Crystal & Space group & System & Theory & Remark & Result & measured \\
\hline
ScNbMn$_4$ & R3m & - & r²SCAN & - & bare intraband plasma frequency ħω_p 3.02 eV; energy of the lowest plasmon mode 16.28 eV; solar energy absorption of an opaque layer 44 %; fraction of daylight transmitted by a 10-nm-thick film 20 %; bandwidth of hyperbolic dispersion 0.00 eV; mean imaginary part of the interband dielectric function from 800 to 2500 nm 33 & - \\
Sr$_2$SnSbAs & P2$_1$/m & at a temperature of 300 K & r2SCAN+rVV10 & - & κ$_{lat}$ 1.8 W m⁻¹ K⁻¹; κ$_{lat}$ without phonon-isotope scattering 1.8 W m⁻¹ K⁻¹; lattice thermal conductivity including grain-boundary scattering (100 nm grains) 1.3 W m⁻¹ K⁻¹; phonon thermal diffusivity 1.6 mm²/s; volumetric heat capacity at constant volume 1.18 MJ/(m³ K); anharmonic linewidth/frequency (heat-capacity-weighted, %) 1.9 & - \\
Ga$_{0.0625}$Al$_{0.9375}$As/Al$_{0.5}$Ga$_{0.5}$As$_{0.75}$P$_{0.25}$ heterojunction, (001) orientation, at the in-plane lattice constant of GaAs & - & - & HSE06 + SOC & - & conduction band offset E$_c$(Al0.5Ga0.5As0.75P0.25) − E$_c$(Ga0.0625Al0.9375As) 0.104 eV; valence band offset E$_v$(Ga0.0625Al0.9375As) − E$_v$(Al0.5Ga0.5As0.75P0.25) -0.173 eV; calculated E$_g$(Ga0.0625Al0.9375As) 1.97 eV; calculated E$_g$(Al$_{0.5}$Ga$_{0.5}$As$_{0.75}$P$_{0.25}$) 1.90 eV & - \\
NaBi$_3$O$_4$I$_2$ & Amm2 & - & r²SCAN & - & V/N 21.6 Å3/atom & - \\
R-3m Sb(0001) on P4/nmm TaMoN(001) & - & - & r2SCAN+rVV10 & - & work of interfacial separation 0.92 J/m²; minimum distance across the interface d$_{min}$ 2.90 Å; contact potential difference (CPD) 1.47 eV & - \\
ScAgTe$_2$ & R3m & neutral vacant tellurium site (6-fold site), 28-atom supercell, elemental reference states & HSE06 & doubtful: it includes the strain energy of another functional's geometry & defect formation energy 2.36 eV & - \\
Ca$_2$Pt$_3$InGa$_4$ & P$\bar{4}$m2 & - & r²SCAN & - & shear modulus 26.2 GPa; E-modulus 72.2 GPa; Poisson ratio (ν) 0.38; density 8.99 g/cm³; bulk modulus B 97.1 GPa; universal anisotropic index 0.23 & - \\
Na$_3$Pr$_2$NdSe$_6$ & C2/m & - & r2SCAN+rVV10 shifted to the HSE06 gap & 4f levels left out & calculated absorption onset energy minus bandgap 0.73 eV; direct-transition absorption onset at α = 10 × 10⁴ cm⁻¹ 3.30 eV; direct absorption coefficient at 589 nm 0.00 per μm; ideal solar cell efficiency for a 0.5 μm thick absorber with direct absorption only 2.0 % & - \\
SrFI on BiITe & - & - & HSE06 with r2SCAN's spin-orbit shift & - & calculated E$_g$(BiITe) 1.17 eV; calculated E$_g$(SrFI) 5.42 eV & - \\
Cd2Zn3S4Se & R3m & - & PBEsol & - & lowest optical-branch frequency at the BZ center (negative for an imaginary mode) 32.55 cm⁻¹ & - \\
Zr$_4$PdAu & Cmmm & - & r²SCAN & - & electronic density of states at the Fermi level N(E$_F$) 0.53 per eV per atom & - \\
RhSb3 & Im-3 & - & r²SCAN & - & frequency-pressure slope of the highest phonon mode 5.0 cm-1/GPa; mode Grüneisen parameter γ of the highest optical phonon 2.14; lowest Grüneisen parameter among modes from 50 cm-1 upward 0.0; bulk modulus of elasticity 97 GPa & bulk modulus 95 GPa (skutterudite) \\